Fe4CoRh (C2/m) was studied in r2SCAN with spin–orbit coupling, where its spin magnetization μ₀M equals 2.30 T.
Within HSE, Mg3Cs2GeAs4 (C222) is found to have a calculated energy band gap of 1.38 eV.